First-principles data

Formula	Symmetry	System	Method	Remark	Result
BaMo4O8(PO4)2	I-42m	interstitial H	r2SCAN with HSE06 band edges	-	emission FWHM at 300 K for hole capture in charge state 0 0.55 eV
beta-silicon triboride	-	gallium replacing silicon, Wyck. 8h, x/a = 0, y/b = 0.15, z/c = 0.0	r2SCAN with HSE06 band edges	further charges may be stable	photoluminescence linewidth at 300 K for recombination of a conduction-band electron with the defect in charge state 0 0.34 eV
monoclinic indium niobate (InNbO4)	#13	vanadium replacing niobium	r2SCAN with HSE06 band edges	-	emission FWHM at 300 K for hole capture in charge state -1 0.62 eV
cubic MgCd3S4	#215	vacant cadmium site	r2SCAN+rVV10 with HSE06 band edges	further charges may be stable	photoluminescence linewidth at 300 K for recombination of a conduction-band electron with the defect in charge state -1 0.42 eV
orthorhombic lead bromide iodide (PbIBr)	#62	native iodine interstitial	r2SCAN+rVV10 with HSE06 band edges	further charges may be stable	photoluminescence linewidth at 300 K for recombination of a conduction-band electron with the defect in charge state 0 0.49 eV
monoclinic zirconium tetrafluoride (ZrF4)	#14	hydrogen in an interstitial position	r2SCAN with HSE06 band edges	-	emission FWHM at 300 K for hole capture in charge state 0 0.80 eV
TaI2Cl3	P-1	W on Ta's site	r2SCAN+rVV10 with HSE06 band edges	-	photoluminescence linewidth at 300 K for recombination of a conduction-band electron with the defect in charge state +1 0.28 eV
InF3	R-3c	interstitial Cu	r2SCAN with HSE06 band edges	further charges may be stable	emission FWHM at 300 K for hole capture in charge state +1 0.79 eV
tetragonal ZnBeGe2N4	#82	vacant nitrogen site	r2SCAN with HSE06 band edges	-	emission FWHM at 300 K for hole capture in charge state 0 0.48 eV
cubic barium fluoride	-	manganese replacing barium	r2SCAN with HSE06 band edges	-	photoluminescence linewidth at 300 K for recombination of a conduction-band electron with the defect in charge state +1 0.99 eV
tetragonal BeZnSi2P4	#82	vacant zinc site	r2SCAN with HSE06 band edges	further charges may be stable	photoluminescence linewidth at 300 K for recombination of a conduction-band electron with the defect in charge state +2 0.28 eV
lithium niobite (LiNbO2)	-	hydrogen in an interstitial position	r2SCAN with HSE06 band edges	-	emission FWHM at 300 K for hole capture in charge state 0 0.42 eV
chalcopyrite MgSiAs2	I-42d	As vacancy	r2SCAN with HSE06 band edges	-	emission FWHM at 300 K for hole capture in charge state -1 0.29 eV
tetragonal Ca4Bi2O	#139	vacant bismuth site	r2SCAN+rVV10 with HSE06 band edges	-	photoluminescence linewidth at 300 K for recombination of a conduction-band electron with the defect in charge state +2 0.31 eV
cubic hafnium tungstate	-	nitrogen replacing oxygen, at (0.04, 0.81, 0.82) on the 12b Wyckoff position	r2SCAN with HSE06 band edges	-	photoluminescence linewidth at 300 K for recombination of a conduction-band electron with the defect in charge state 0 0.65 eV
zinc-blende aluminum arsenide	-	antisite arsenic on the aluminum sublattice	r2SCAN with HSE06 band edges	-	emission FWHM at 300 K for hole capture in charge state 0 0.25 eV